First-principles data

| compound | symmetry | system | functional | remark | result |
|---|---|---|---|---|---|
| HfZrBi | I4mm | - | DFT-r2SCAN | - | interband ε2 (3 eV) 21; interband ε2 (5 eV) 12 |
| Cr2Mn3Te8 | #164 | - | r2SCAN+rVV10 | - | elastic constant (C11) 77.0 GPa; elastic constant (C12) 28.4 GPa; elastic constant (C13) 28.3 GPa; elastic constant (C33) 48.8 GPa; elastic constant (C44) 25.3 GPa; elastic constant (C14) 3.7 GPa |
| Pt5PdNi4 | #47 | - | DFT-r2SCAN | - | plasma frequency 5.85 eV; rms Fermi velocity 4.47 ×10⁵ m/s; resistivity times mean free path 7.75 ×10⁻¹⁶ Ω m²; lowest plasma frequency 5.23 eV; highest plasma frequency 6.86 eV; resistivity times mean free path along best axis 5.82 ×10⁻¹⁶ Ω m² |
| Fr2NiH4 | P42/mnm | - | DFT-r2SCAN | - | hole mass (in the ab plane) 26 m_e; hole mass (along c) 13 m_e |
| cesium bismuth bromide | #164 | - | r2SCANh | - | formation energy -1.44 eV/atom |
| bismuth-I | - | - | r2SCAN+rVV10 | - | formation energy 0.00 eV/atom |
| MoNF3 | P-1 | - | DFT-HSE06 | - | calculated layer band gap 3.76 eV |
| La3Sb3N | #12 | - | r2SCAN+rVV10 | - | volume 29.1 Å³/atom |
| CuLiPd6Pt4 | #139 | - | optB86b-vdW+SOC | - | density of states within about 0.4 eV of the Fermi level 1.206 states/eV per atom |
| Al3CoTi2 | #194 | - | DFT-r2SCAN | - | colour CIELAB (L*) 79; colour CIELAB (a*) -1; colour CIELAB (b*) 2; colour CIELAB (C*) 2 |
| GaIn2CoO6 | #38 | - | DFT-r2SCAN | the magnetic order is undecided | largest atomic moment 2.55 μB; magnetisation 0.00 T |
| In2ZnBa2 | #12 | - | DFT-r2SCAN | - | mean interband ε2 from 800 to 2500 nm 26 |
| Zn2Pt4Hf3 | #12 | - | DFT-r2SCAN | - | absorption of a small sphere in water (400 to 700 nm) 17 μm²/μm³; absorption of a small sphere in water (700 to 1350 nm) 5.2 μm²/μm³ |
| Ga4Sb3As | #215 | As vacancy defect (Vac_As), in the growth that favours it most | r2SCAN+rVV10 with HSE06 band edges | further charges may be stable | formation energy with Fermi level at valence band top (charge +3) 3.29 eV; formation energy with Fermi level at valence band top (charge +2) 3.20 eV; formation energy with Fermi level at valence band top (charge +1) 2.69 eV; formation energy with Fermi level at valence band top (charge 0) 2.98 eV; formation energy with Fermi level at valence band top (charge -1) 3.10 eV; formation energy with Fermi level at valence band top (charge -2) 3.84 eV |
| Mo/BP(001) | - | - | DFT-r2SCAN | - | interface energy 1.15 J/m² |
| PtPdFe2 | #65 | - | DFT-r2SCAN | - | elastic constant (C11) 349 GPa; elastic constant (C12) 154 GPa; elastic constant (C13) 88.9 GPa; elastic constant (C22) 296 GPa; elastic constant (C23) 154 GPa; elastic constant (C33) 354 GPa |
| Co2Sr2O5 | #46 | - | DFT-HSE06 | - | calculated band gap 0.00 eV |
| (100) CoRb2F4 surface | #139 | top layer CoRb2F4, then CoRb2F4, from the bulk band edges | DFT-HSE06 | - | surface ionization energy 5.40 eV |
| OsAg2Cl4F2 | #12 | - | r2SCAN+rVV10 | - | Neel temperature 20 K; mean field temperature 30 K; Curie Weiss temperature -38 K; magnon bandwidth 8.4 meV; fastest magnon speed 5.1 km/s; slowest magnon speed 3.1 km/s |
| CsSrIrH6 | F-43m | - | SevenNet-l3i5 (machine-learned potential) | - | formation energy -0.42 eV/atom |
| Al2SrTe4 | #97 | - | DFT-HSE06 | - | complexity factor of the holes in HSE06 1.5; hole mass in HSE06, in the lightest direction 0.25 mₑ; hole mass in HSE06, in the heaviest direction 1.22 mₑ; least vertical distance from the holes' band to the next, near its edge, in HSE06 0.17 eV; assured complexity factor of the holes in HSE06 1.5; assured density-of-states mass of the holes in HSE06 0.68 mₑ |
| CrMgF6 | #148 | at 600 K | r2SCAN+U | - | frequency below which heat is carried in 100 nm grains (50%) 85 cm-1; frequency below which heat is carried in 100 nm grains (90%) 338 cm-1 |
| Ti2ZrNb3N6 | #123 | - | DFT-r2SCAN | - | volume 10.6 Å³/atom |
| ZrMgTeO6 | #163 | - | DFT-r2SCAN | - | bulk modulus 121 GPa |